Computed values

formula & space group & case & theory & result \\
\hline
VAlGa2O6 & C2/c, monoclinic & - & r2SCAN+U & C46 17.4 GPa \\
SrIn2AsP & P21/m & - & G0W0@r2SCAN, with spin-orbit coupling where it matters, averaged at 300 K, over all directions & G₀W₀ mean hole effective mass mh* 0.66 m₀ \\
NbTaSr2F14 & Pm, monoclinic & +1.5% (001) biaxial strain & PET-OMAD-S+D3(BJ) (machine-learned potential) & cell volume per atom 13 Å3/atom \\
NaSrTiF6 & P212121 & - & r2SCAN+U & E_VBM − E_VBM(opposite spin) 4.56 eV; onset of opposite-spin states above the bottom of the conduction band 0.65 eV \\
IrAg2Ca2O6 & C2/m, monoclinic & - & HSE06 hybrid DFT & calculated band-gap energy 1.3 eV \\
InCu & C2/m, monoclinic & - & r2SCAN meta-GGA & formation energy from the elements 0.0 eV atom⁻¹ \\
(01-12) PtCa4O6 surface & R-3c, rhombohedral & outermost layer half a plane of O, subsurface half a plane of PtO and Ca & r2SCAN meta-GGA & Δz of surface O (positive away from the slab center) -0.46 Å \\
(100) Pd2Pt8Rh surface & C2/m, monoclinic & 20.3 Å thick film & HSE12s & calculated band-gap energy 0.0 eV \\
Ga2InRh5Y2 & P4/mbm, tetragonal & - & r2SCAN meta-GGA & optical dielectric constant (real part, 633 nm) -3.8; imaginary permittivity ε″ at 633 nm 20 \\
ZnLi2SiTe4 & I-4, tetragonal & - & HSE06 hybrid DFT & cell volume per atom 29 Å3/atom \\
C16H12N2O5Zn & P21, monoclinic & - & r2SCAN+rVV10 & C46 -0.2 GPa \\
(110) TaH surface & Cccm, orthorhombic & outermost layer half a plane of Ta, subsurface TaH2 & r2SCAN meta-GGA & surface energy per unit area 2.5 J/m^2 \\